Simulation summary

crystal; space group; case; functional; result
Ag2GeTe3; Cmc2_1; temperature: 300; r²SCAN+rVV10; lattice thermal conductivity along c at 300 K by the Boltzmann equation in r2SCAN 0.50 W/(m K)
Ag2InGaTe4; I-4; temperature: 300; DFT-r2SCAN; lattice thermal conductivity along c at 300 K by the Boltzmann equation in r2SCAN 1.67 W/(m K)
GaAl4As5; R3m; temperature: 300; DFT-r2SCAN; lattice thermal conductivity along c at 300 K by the Boltzmann equation in r2SCAN 28.64 W/(m K)
K4MgBi2; R-3m; temperature: 300; DFT-r2SCAN; lattice thermal conductivity along c at 300 K by the Boltzmann equation in r2SCAN 0.72 W/(m K)
Sn2TeSe; P2_1/c; temperature: 300; r²SCAN+rVV10; lattice thermal conductivity along c at 300 K by the Boltzmann equation in r2SCAN 1.18 W/(m K)
Cs5GeAs3; Pnma; temperature: 300; DFT-r2SCAN; lattice thermal conductivity along c at 300 K by the Boltzmann equation in r2SCAN 0.19 W/(m K)
AgCu2TaTe4; P-42m; temperature: 300; DFT-r2SCAN; lattice thermal conductivity along c at 300 K by the Boltzmann equation in r2SCAN 2.48 W/(m K)
Zn2AsN3; Cmc2_1; temperature: 300; DFT-r2SCAN; "lattice thermal conductivity along c at 300 K by the Boltzmann equation in r2SCAN 40.33 W/(m K); rise in the lattice thermal conductivity in r2SCAN at 300 K with one isotope of each element 4.1 %"
Zn6VO4(PO4)3; P1; temperature: 300; DFT-r2SCAN; lattice thermal conductivity along c at 300 K by the Boltzmann equation in r2SCAN 1.19 W/(m K)
CaAl2CO2; P-3m1; temperature: 300; DFT-r2SCAN; lattice thermal conductivity along c at 300 K by the Boltzmann equation in r2SCAN 25.56 W/(m K)
SrBe3O4; P-62c; temperature: 300; DFT-r2SCAN; lattice thermal conductivity along c at 300 K by the Boltzmann equation in r2SCAN 8.90 W/(m K)
Be2TeSe; I-42d; temperature: 300; DFT-r2SCAN; lattice thermal conductivity along c at 300 K by the Boltzmann equation in r2SCAN 43.66 W/(m K)
Mg3Zn(O2)4; R-3; temperature: 300; DFT-r2SCAN; lattice thermal conductivity along c at 300 K by the Boltzmann equation in r2SCAN 15.37 W/(m K)
YBe3O3F3; R3; temperature: 300, grain: 20; DFT-r2SCAN; lattice thermal conductivity along c at 300 K by the Boltzmann equation in r2SCAN 6.66 W/(m K)